First-principles data

Calculations on Pd6SnTeS (I4mm) with r2SCAN meta-GGA yield an interband ε2 (0.5 eV) of 61, an interband ε2 (0.75 eV) of 41, an interband ε2 (1 eV) of 51, an interband ε2 (1.25 eV) of 33, an interband ε2 (1.5 eV) of 30 and an interband ε2 (2 eV) of 19.

Calculations on La2GeSe (P4/mmm) with r2SCAN+rVV10 yield an interband ε2 (3 eV) of 8.0 and an interband ε2 (5 eV) of 7.9.

With r2SCAN meta-GGA, we obtain for Y₅Pd₄Ag (P4/mmm) an interband ε2 (3 eV) of 4.9 and an interband ε2 (5 eV) of 10.

Calculations on Ba₂Zn₂In (Immm) with r2SCAN meta-GGA yield an interband ε2 (3 eV) of 9.8 and an interband ε2 (5 eV) of 4.0.

With r2SCAN meta-GGA, we obtain for YRhPdSn (F-43m) an interband ε2 (0.5 eV) of 39, an interband ε2 (0.75 eV) of 20, an interband ε2 (1 eV) of 20, an interband ε2 (1.25 eV) of 12, an interband ε2 (1.5 eV) of 18 and an interband ε2 (2 eV) of 11.

With r2SCAN meta-GGA, we obtain for La₃Ni₂Zn₂Si₄ (Immm) an interband ε2 (0.5 eV) of 72, an interband ε2 (0.75 eV) of 29, an interband ε2 (1 eV) of 16, an interband ε2 (1.25 eV) of 16, an interband ε2 (1.5 eV) of 15 and an interband ε2 (2 eV) of 16.

Calculations on Cu3Zn2Al8 (Cmmm) with r2SCAN meta-GGA yield an interband ε2 (0.5 eV) of 79, an interband ε2 (0.75 eV) of 43, an interband ε2 (1 eV) of 37, an interband ε2 (1.25 eV) of 23, an interband ε2 (1.5 eV) of 27 and an interband ε2 (2 eV) of 45.

Calculations on ScNi2Ga (P63/mmc) with r2SCAN meta-GGA yield an interband ε2 (0.5 eV) of 78, an interband ε2 (0.75 eV) of 28, an interband ε2 (1 eV) of 19, an interband ε2 (1.25 eV) of 21, an interband ε2 (1.5 eV) of 21 and an interband ε2 (2 eV) of 13.

Calculations on SrRh₂Ga₂ (Fddd) with r2SCAN meta-GGA yield an interband ε2 (3 eV) of 9.5 and an interband ε2 (5 eV) of 4.1.

Calculations on MgPd₂Ag (P4/mmm) with r2SCAN meta-GGA yield an interband ε2 (0.5 eV) of 21, an interband ε2 (0.75 eV) of 11, an interband ε2 (1 eV) of 10, an interband ε2 (1.25 eV) of 10, an interband ε2 (1.5 eV) of 15 and an interband ε2 (2 eV) of 18.

Calculations on Ba₂PtAg₃Sn₄ (P4̄m2) with r2SCAN meta-GGA yield an interband ε2 (3 eV) of 9.0 and an interband ε2 (5 eV) of 6.2.

Calculations on bcc Mo with r2SCAN meta-GGA yield an interband ε2 (3 eV) of 25 and an interband ε2 (5 eV) of 19.

Calculations on Sc₃AlO (Cmmm) with r2SCAN meta-GGA yield an interband ε2 (0.5 eV) of 32, an interband ε2 (0.75 eV) of 27, an interband ε2 (1 eV) of 22, an interband ε2 (1.25 eV) of 28, an interband ε2 (1.5 eV) of 22 and an interband ε2 (2 eV) of 19.

Calculations on FeNiGaAl (F4̄3m) with r2SCAN meta-GGA yield an interband ε2 (0.5 eV) of 27, an interband ε2 (0.75 eV) of 29, an interband ε2 (1 eV) of 25, an interband ε2 (1.25 eV) of 28, an interband ε2 (1.5 eV) of 31 and an interband ε2 (2 eV) of 21.

Calculations on CoNiIrGa (F4̄3m) with r2SCAN meta-GGA yield an interband ε2 (0.5 eV) of 25, an interband ε2 (0.75 eV) of 24, an interband ε2 (1 eV) of 34, an interband ε2 (1.25 eV) of 34, an interband ε2 (1.5 eV) of 29 and an interband ε2 (2 eV) of 18.

Calculations on CaCu₂Al₂ (P4/nmm) with r2SCAN meta-GGA yield an interband ε2 (0.5 eV) of 101, an interband ε2 (0.75 eV) of 48, an interband ε2 (1 eV) of 24, an interband ε2 (1.25 eV) of 20, an interband ε2 (1.5 eV) of 14 and an interband ε2 (2 eV) of 11.